First-principles data

At the hybrid DFT (HSE06) level, Tl2HgSiSe4 [I-42m] (at 1 GPa) shows a volume of 27.1 Å³ per atom. According to DFT (r2SCAN), NiPd6Cu intermetallic [C2/m, no. 12] has a net moment of 0.31 μB per atom. According to DFT (r2SCAN), Nb2Mn3Pt intermetallic [P63/mmc, no. 194] has a mean Bader charge (Nb) of 0.84 e, a mean Bader charge (Mn) of 0.05 e and a mean Bader charge (Pt) of -1.84 e. At the DFT (r2SCAN) level, TlIn3S5 [C2/m] shows an energy of formation of -0.74 eV per atom. At the optB86b-vdW level, TiPdP [P-62m] (on the lattice of ScPdP) shows a density of states within about 0.2 eV of the Fermi level of 0.966 states/eV per atom. According to r2SCAN+rVV10, the lanthanum tin antimonide La5SnSb4 [I4/m, no. 87] has an interband ε2 (3 eV) of 10 and an interband ε2 (5 eV) of 8.8. At the r2SCAN+rVV10 shifted to the HSE06 gap level, Rb2NpSbTe4 [P2/m, no. 10] shows a calculated onset above band gap of 0.38 eV, an onset of direct absorption at 10 per μm of 2.47 eV, a direct absorption at 589 nm of 1.6 per μm and an efficiency of an ideal solar cell 0.5 μm thick by direct absorption of 18.8 %. According to DFT (r2SCAN), the barium antimonide BaSb [P-62m, no. 189] has a lattice thermal conductivity in its best direction at 300 K by the Boltzmann equation in r2SCAN of 2.09 W/(m K). At the DFT (r2SCAN) level, the potassium iridium germanide KIr2Ge2 [I4/mmm, no. 139] shows a density of 9.55 g/cm³, an energy above competing phases of 4 meV/atom, a cohesive energy of 4.93 eV/atom and a states at Fermi level of 0.40 per eV per atom. At the DFT (r2SCAN) level, the (102) surface of Y2Ge2O7 [P21/c] shows a surface energy of 0.99 J/m². At the DFT (LDA) level, ordered Rb1.5K0.5Se [P-4m2, no. 115] shows an energy of formation of -1.11 eV per atom. At the r2SCAN+rVV10 with HSE06 band edges level, hexagonal Zr5Si3 (0001) on tetragonal TlInSe2 (100) (remark: this method failed a lab check: a barrier's change between two metals on one substrate) shows an electron barrier of 0.0151 eV and a hole barrier of 0.933 eV.